* GaAlPAs (Pmm2, no. 25), P = 3 GPa: SevenNet-0 (machine-learned potential) volume per atom 21.3 Å³ per atom